Simulation summary

Task: estimate the r2SCAN result for Sr2Zn3InGe4 (space group P-4m2, tetragonal).
Answer: number of 3d electrons per zinc atom in filled states 10, normalized first moment of the occupied Zn 3d projected density of states about E_F -7.83 eV, number of 5s electrons per indium atom in filled states 1.1, normalized first moment of the occupied In 5s projected density of states about E_F -6.67 eV, number of 5p electrons per indium atom in filled states 2.2 and normalized first moment of the occupied In 5p projected density of states about E_F -4.76 eV